- rhombohedral Ti2Mo2C3 (titanium molybdenum carbide) [#166]: r²SCAN volumetric mass density 6.93 g/cm^3, cohesive energy E_c 6.84 eV/atom, electronic density of states at the Fermi level N(E_F) 0.459 per eV per atom
- monoclinic Ti4N3 (titanium nitride) [#13]: r²SCAN net spin moment 0.00 Bohr magnetons per atom
- rhombohedral BaTiO3 (11-20)/cubic AlAs (110): r2SCAN+rVV10 ideal work of separation 1.62 J m-2, shortest distance across the interface 1.82 angstrom, interface dipole Δ -2.27 eV
- Ta2WAgP2S2 [P-6m2]: PBEsol volumetric mass density 9.76 g/cm^3, decomposition energy (negative if stable) 75 meV/atom, electronic density of states at the Fermi level N(E_F) 0.37 per eV per atom
- Ba2N2F [C2/c]: LDA theoretical band gap 0.00 eV
- Ta2NbV [P4/mmm]: r²SCAN Fermi-level DOS including spin-orbit effects 1.23 per eV per atom, cohesive energy E_c including the spin-orbit interaction 6.50 eV/atom
- triclinic Lu2V2O7 (lutetium vanadium oxide) [#1]: HSE06 theoretical minimum direct band gap 1.81 eV
- monoclinic Ba3Cd2Sb4 (barium cadmium antimonide) [#12]: r2SCAN+SOC (remark: The undoped crystal's own electrons and holes change the coefficient by 10 μV/K or more up to 10²⁰ per cm³ at 300 K, up to 10²⁰ at 600 K and up to 10²¹ at 900 K, and the second set's often at heavier doping and lower temperature too. Those values, of which some even have their sign reversed, hang on the overlap, and on giving electrons and holes the same relaxation time. r2SCAN can close a real gap. HSE06 gives these bands no gap) intrinsic σ/τ along the most conductive axis at 300 K 25 ×10¹⁸ per Ω m s, intrinsic σ/τ along the most conductive axis at 600 K 33 ×10¹⁸ per Ω m s, intrinsic σ/τ along the most conductive axis at 900 K 40 ×10¹⁸ per Ω m s, second-highest principal conductivity over scattering time at 300 K without doping 24 ×10¹⁸ per Ω m s, second-highest principal conductivity over scattering time at 600 K without doping 28 ×10¹⁸ per Ω m s, second-highest principal conductivity over scattering time at 900 K without doping 31 ×10¹⁸ per Ω m s
- cubic CaB6 (calcium boride) [#221]: LDA arithmetic mean of the Voigt and Reuss shear moduli 87.62 GPa, aggregate Young's modulus Y (VRH) 222.6 GPa, elastic modulus C11 461.9 GPa, elastic modulus C12 11.32 GPa, elastic modulus C44 40.79 GPa, VRH Poisson's ratio 0.270; vs experiment: Young's modulus = 451 GPa (CaB6 type)
- TaRu6Ga5 [Cmmm]: r²SCAN reflectivity (450 nm) 46 %, reflectivity (550 nm) 44 %, reflectivity (633 nm) 38 %, reflectivity (650 nm) 37 %
- Ta4Al2CN [P-3m1], (11-20) surface, 4.5 Å film: r²SCAN mean NN distance 2.234 angstrom, vertical distance between the film's topmost and bottommost nuclei 3.131 angstrom, minimum nearest-neighbour distance 2.005 angstrom
- Lu2NiO4 [P-1]: r2SCAN+U volume per atom 12.4 A^3/atom
- orthorhombic SrCaSn2O6 (strontium calcium tin oxide) [#26]: r²SCAN bulk modulus K 163 GPa
- rhombohedral CuInF6 (copper indium fluoride) [#148]: r²SCAN C15 -9.7 GPa
- rhombohedral Sc2Fe3Ru intermetallic [#166]: r²SCAN scandium site moment -0.60 μ_B, iron site moment 2.65 μ_B, ruthenium site moment 0.69 μ_B
- monoclinic C6H2O2Br4 [#14]: r2SCAN+rVV10 principal EFG component V_zz at the H site 3.66 ×10²¹ V/m², H-site field-gradient asymmetry parameter 0.15, absolute value of eQV_zz/h at the hydrogen nucleus 0.253 MHz, H NQR frequency ν_NQR (highest line) 0.199 MHz, principal EFG component V_zz at the O site 15.8 ×10²¹ V/m², O-site field-gradient asymmetry parameter 0.81
- hexagonal WC (10-10)/cubic LaP (100): r2SCAN+rVV10 (remark: this method failed a lab check: work of separation) ideal work of separation 2.04 J m-2
- tetragonal Sc3ZnAl2 intermetallic [#123], under biaxial strain of +3% in the (110) plane, other dimensions fixed: r²SCAN lowest optical phonon frequency at Γ (imaginary shown as negative) 108.0 1/cm
- tetragonal CaAg4 intermetallic [#87], (101) face, terminated by Ag over Ag and Ag: r²SCAN work function Φ 4.01 eV
- SrNiRhSn2 [P4/nmm], neutral Rh vacancy, Rh-rich: r²SCAN E_form 1.38 eV
- triclinic Mn1 O24 P6 Sb2 Ti3 [#1]: r2SCAN+U mean Mn Bader volume 10.5 Å3, mean Ti Bader volume 7.8 Å3, mean Sb Bader volume 21.4 Å3, mean P Bader volume 2.9 Å3, mean O Bader volume 16.1 Å3
- hexagonal ErZnIn intermetallic [#194]: r²SCAN principal EFG component V_zz at the Zn site 5.18 ×10²¹ V/m², Zn-site field-gradient asymmetry parameter 0.00, absolute value of eQV_zz/h at the zinc nucleus 15.3 MHz, Zn NQR frequency ν_NQR (highest line) 4.58 MHz, principal EFG component V_zz at the In site 8.32 ×10²¹ V/m², In-site field-gradient asymmetry parameter 0.00
- anti-bixbyite Mg3N2: r²SCAN valence band edge slope dE_v/dT at 300 K with fixed lattice parameters 0.20 meV/K, zero-point renormalization of the valence band maximum at fixed lattice parameters 194 meV, valence band edge shift at 300 K (fixed lattice) 223 meV
- monoclinic Hf1 O7 Si2 Sn1 [#5], vacancy on the Hf sublattice (V_Hf): r2SCAN with HSE06 band edges (remark: further charges may be stable) no-phonon line energy for electron trapping by the defect in charge state -3 1.67 eV, lattice relaxation energy for electron capture by the -3 charge state 0.99 eV, ⟨ħω⟩ (e⁻ capture, initial q = -3) 73 meV, classical electron capture barrier for charge state -3 0.12 eV, emission peak energy for radiative electron capture in charge state -3 0.68 eV, emission bandwidth at 300 K for electron capture by a center of charge -3 0.67 eV